Simulation summary

Formula; Symmetry; System; Functional; Remark; Result
Cu₂InSn; Cmmm, #65; -; GGA-PBEsol; -; lowest optical phonon at the zone centre (negative if imaginary) -37.20 cm⁻¹
CsCuK₄O₂S; P4/mmm, #123; on the lattice of RbK4CuO2S; HISS+SOC; -; lowest optical phonon at the zone centre (negative if imaginary) 48.38 cm⁻¹
Al₅Ni₄Ta; P4/mmm, #123; -; GGA-PBEsol; -; "lowest optical phonon at the zone centre (negative if imaginary) 78.11 cm⁻¹; resistivity from phonons at 300 K (in the basal plane) 12.07 μΩ cm; resistivity from phonons at 300 K (along c) 19.07 μΩ cm; electron-phonon coupling constant λ 0.278; electrons' mean free path at 300 K 10.39 nm"
BiLaO₄; C2/c, #15; -; HSE; -; lowest optical phonon at the zone centre (negative if imaginary) 84.71 cm⁻¹
δ-AuSn; P6₃/mmc, #194; -1% uniaxial strain along [0001]; GGA-PBEsol; -; lowest optical phonon at the zone centre (negative if imaginary) 51.72 cm⁻¹
Ga3AlN3As; P3m1; -; GGA-PBEsol; -; lowest optical phonon at the zone centre (negative if imaginary) 59.72 cm⁻¹
AlCsSi; P6₃/mmc, #194; -; PET-OMat-S+D3(BJ) (machine-learned potential); -; lowest optical phonon at the zone centre (negative if imaginary) 35.23 cm⁻¹
nickel monoboride (NiB); P6₃/mmc, #194; -; r²SCAN; -; lowest optical phonon at the zone centre (negative if imaginary) 199.6 cm⁻¹
Al₃Ga₃P₂Sb₄; P3m1, #156; +1.5% uniaxial strain along [11-20], other dimensions held; GGA-PBEsol; -; lowest optical phonon at the zone centre (negative if imaginary) 30.38 cm⁻¹
Al₃As₂P; Imm2, #44; at 8 GPa; GGA-PBEsol; -; "lowest optical phonon at the zone centre (negative if imaginary) 77.61 cm⁻¹; mean lattice thermal conductivity at 300 K 34.58 W/(m K); mean lattice thermal conductivity at 300 K with a single isotope of each element 34.58 W/(m K)"
Hf₃Sn; P6₃/mmc, #194; -; GGA-PBEsol; -; lowest optical phonon at the zone centre (negative if imaginary) 51.34 cm⁻¹
antiperovskite AlLa₃N; -; -; MACE-MPA-0 (machine-learned potential); -; lowest optical phonon at the zone centre (negative if imaginary) 44.31 cm⁻¹
CNTa₂; P3m1, #156; -; HSE; -; lowest optical phonon at the zone centre (negative if imaginary) 91.91 cm⁻¹
CHfV; Pmn2₁, #31; -; GGA-PBEsol; -; "lowest optical phonon at the zone centre (negative if imaginary) 70.59 cm⁻¹; electron-phonon coupling constant λ 0.618; electrons' mean free path at 300 K 2.560 nm"
Ag₂PbS₂Se₂Si; Fmm2, #42; -; HSE; -; lowest optical phonon at the zone centre (negative if imaginary) 27.13 cm⁻¹
CoCu2In2; P3m1; at 4 GPa; r²SCAN; doubtful; lowest optical phonon at the zone centre (negative if imaginary) 50.02 cm⁻¹
AsCd₂Ge₂P₂Sb; C2, #5; on the lattice of Cd2Sn2AsP2Sb; GGA-PBEsol; -; lowest optical phonon at the zone centre (negative if imaginary) 53.33 cm⁻¹
Co₄MgY; F4̄3m, #216; -; HSE12s; doubtful; lowest optical phonon at the zone centre (negative if imaginary) -335.2 cm⁻¹
HfPt₄YZn₂; P6̄m2, #187; -; PET-OMat-S (machine-learned potential); -; lowest optical phonon at the zone centre (negative if imaginary) 54.63 cm⁻¹
CdHg₄Mg₂S₇; R3m, #160; -; r²SCAN; -; lowest optical phonon at the zone centre (negative if imaginary) 16.79 cm⁻¹
CuF₆MgNa; P312, #149; -; HSE; -; lowest optical phonon at the zone centre (negative if imaginary) 139.2 cm⁻¹
RaCd2Bi2; P-3m1; -; HSE; -; lowest optical phonon at the zone centre (negative if imaginary) 31.40 cm⁻¹
Al₄Ru₂Sc₃Ti₃; I4/mmm, #139; +6.75% shear strain between [100] and [001]; HSE; -; lowest optical phonon at the zone centre (negative if imaginary) 119.2 cm⁻¹
lead metaniobate (PbNb₂O₆); C2/m, #12; -; HSEsol; -; lowest optical phonon at the zone centre (negative if imaginary) 51.38 cm⁻¹
I₃Mg₃P; Pm, #6; -; GGA-PBEsol; -; "lowest optical phonon at the zone centre (negative if imaginary) 26.95 cm⁻¹; mean electronic relative permittivity 4.496; long-wavelength refractive index (mean over directions) 2.120"
MgTiO3; Cmc21; -; rigid-ion Morse (force field); -; lowest optical phonon at the zone centre (negative if imaginary) 144.5 cm⁻¹
FeHf₃; Pnma, #62; -; MACE-MPA-0 (machine-learned potential); -; lowest optical phonon at the zone centre (negative if imaginary) 41.68 cm⁻¹
CN₃Nb₂V₂; P3m1, #156; -; PET-MAD-S 1.6 (machine-learned potential); -; lowest optical phonon at the zone centre (negative if imaginary) 114.3 cm⁻¹
GdPt5Al2; I4/mmm; -; HSEsol; -; lowest optical phonon at the zone centre (negative if imaginary) 77.11 cm⁻¹
In₂Mg₆Ru; P6̄2m, #189; -; MACE-MPA-0 (machine-learned potential); -; lowest optical phonon at the zone centre (negative if imaginary) 38.24 cm⁻¹
Cd₂CuGaS₄; I4̄, #82; -; DFT-LDA; -; lowest optical phonon at the zone centre (negative if imaginary) 60.95 cm⁻¹
Al₃Co₂Rh; P4/mmm, #123; -; r²SCAN; -; lowest optical phonon at the zone centre (negative if imaginary) 145.9 cm⁻¹